* InAsSe (space group Pnma), element: In: PBEsol, harmonic (remark: relaxed again to a volume 8% smaller than its try's) PBEsol frequency of the lowest zone-center optical mode (imaginary given as negative) 11 cm-1, highest zone-centre vibrational frequency in PBEsol neglecting LO–TO splitting 254 cm-1, lowest cell-doubling zone-boundary phonon frequency from PBEsol (imaginary frequencies given as negative) 8 cm-1, most negative imaginary-mode wavenumber calculated with the PBEsol functional (0 if none) 0 cm-1, maximum phonon frequency (PBEsol) 254 cm-1, ratio of upper to lower edge frequency of the lowest phonon band gap (PBEsol, 1 if no gap) 1.23